Crystal & Space group & System & Theory & Remark & Workfunction [eV] \\
\hline
ZrTiAs & I4/mmm & (101) surface, ending in As over Ti & r²SCAN & - & 4.23 \\
tetragonal Ir2TbGe2(100) & P4/nmm, No. 129 & 8.3 Å thick & GGA-PBEsol & - & 4.28 \\
monoclinic Zn4Pd3Mg2(010) & C2/m, No. 12 & 5.9 Å thick & MS-PBEl & - & 4.14 \\
tetragonal FeHf4Si(101) & P4/mcc, No. 124 & 8.2 Å thick & GGA-PBEsol & - & 3.88 \\
monoclinic InAgTi(001) & C2/m, No. 12 & 9.6 Å thick & DFT-LDA & doubtful: a label or description may not fit the structure that was computed & 4.62 \\
rhombohedral SnZnRu4Ta2(11-26) & R-3m, No. 166 & - & r²SCAN & - & 3.95 \\
mu-Fe7W6(10-11) & - & half a plane of W termination above W and Fe & r²SCAN & - & 4.64 \\
triclinic V5C2(011) & P-1, No. 2 & - & r²SCAN & - & 3.55 \\